Zr-Ni-Cu compound Zr₃Ni₂Cu (Cmmm, no. 65); GGA-PBEsol; near-Fermi-level density of states (DOS, window half-width ≈ 0.2 eV) 1.148 states/eV per atom
YFeO3 (R3c); r2SCANh; theoretical smallest direct gap 3.46 eV; theoretical SOC-corrected band gap 3.41 eV; calculated density 5.54 g/cc; energy above the lowest-energy combination of other phases 49 meV atom⁻¹; vs experiment: YFeO3 (Pnma): band gap = 2.6 eV, band gap = 2.58 eV; YFeO3 (perovskite, Pnma): density = 5.667 g/cm³ (from unit-cell volume)
Ir(111) in contact with LaAlO₃(10−14); r2SCAN+rVV10 with HSE06 band edges; Schottky barrier to the conduction band 2.10 eV
Mg-Hf-In compound MgHf₂In₅ (Pbam, no. 55); r²SCAN; volume 22 A^3/atom
NiPdIrO₆ (nickel palladium iridium oxide) (P-31c, no. 163); r2SCAN+U; Ni atomic magnetic moment μ(Ni) -1.63 μ_B; Pd atomic magnetic moment μ(Pd) 0.04 μ_B; Ir atomic magnetic moment μ(Ir) 0.99 μ_B; O atomic magnetic moment μ(O) 0.19 μ_B
film of Pm-3m ScPt(110) on Pm-3m NdCd(110); r2SCAN+rVV10; ideal work of separation (W_sep) 2.12 J/m²; minimum distance across the interface d_min 2.96 Å; work function difference (film minus the substrate) 0.184 eV
Au-In-Sn compound Au₈In₂Sn (Immm, no. 71); r²SCAN; per-atom electron population of the occupied Sn(5s) states 1.7; tin 5s band centre (filled states only, Fermi level at zero) -7.46 eV; per-atom electron population of the occupied Sn(5p) states 2.9; tin 5p band centre (filled states only, Fermi level at zero) -4.11 eV
ordered Hf₀.₂Ti₀.₈Te₂ (P-3m1, no. 164), As_Te defect (site 5 of 5), 1 of 30 replaced; optPBE-vdW (remark: doubtful: it includes the strain energy of another functional's geometry); substitutional energy 0.7 eV
Y₄IrInGe₄ (yttrium iridium indium germanide) (C2/m, no. 12); r²SCAN; density of states at the Fermi energy 0.27 per eV per atom
Bi₂TeS₂ (R3m, no. 160); r2SCAN and r2SCAN+rVV10; largest component of the Pockels tensor 8.78 pm/V; max. electro-optic FOM (n³r) 334 pm/V; maximum electro-optic figure of merit n³r/ε (ε along the field) 20.5 pm/V
Co₃OF₅ (P-1, no. 2); r2SCAN+U; CBM effective mass 7.80 m_0
CuAuSn₂Se₄ (copper gold tin selenide) (Fmm2, no. 42); r2SCAN+rVV10; interband contribution to ε_2 at 3 eV 9.9; interband contribution to ε_2 at 5 eV 9.8
HfS2 (P63/mmc), O on S's site, in the growth that favours it most; r2SCAN+rVV10 with HSE06 band edges; formation energy ΔE_f with the Fermi level at the center of the bandgap 0.58 eV
NiCo₂RhO₆ (nickel cobalt rhodium oxide) (R3, no. 146); r2SCAN+U; Ni atomic magnetic moment μ(Ni) 1.52 μ_B; Rh atomic magnetic moment μ(Rh) -0.59 μ_B
MnSn2F11 (C2); r2SCAN+U; electron DOS effective mass 1.0 m_0; effective density of states in the conduction band at room temperature 2.6e+19 cm⁻³; gap to the next-higher conduction band in the same spin channel 0.64 eV; energy separation to the opposite-spin conduction band minimum 2.13 eV; effective hole mass 32 m_0; m*_DOS,h 9.1 m_0
NaTlP₂O₇ (P-1, no. 2); r²SCAN; nearest-neighbour P–O distance 1.48 Å; nearest-neighbour Tl–O distance 2.21 Å; nearest-neighbour Na–O distance 2.27 Å